compound  symmetry  case  theory  result
NaPbTeF  P4/nmm  P = 6 GPa  GGA-PBEsol  lowest optical phonon at the zone centre (negative if imaginary) 50.74 cm⁻¹; mean electronic relative permittivity 8.527; long-wavelength refractive index (mean over directions) 2.920
HgZn5S4Se2  P3m1  -  Stillinger-Weber (force field)  lowest optical phonon at the zone centre (negative if imaginary) 34.62 cm⁻¹